{"formula": "As2Te3", "sg": "P21/c", "case": "temperature: 300, bands: hse06, carriers: holes, doping: 19", "xc": "AMSET without the carriers' screening of phonons (r2SCAN's bands fitted to HSE06's, with spin-orbit coupling)", "share of polar phonons in the pure crystal's scattering of holes at 300 K [%]": 76, "rate at which polar phonons scatter holes in the pure crystal at 300 K [per ps]": 27.0, "conductivity with 10¹⁹ holes per cm³ at 300 K by AMSET [S/cm]": 120, "Seebeck coefficient with 10¹⁹ holes per cm³ at 300 K by AMSET [μV/K]": 343}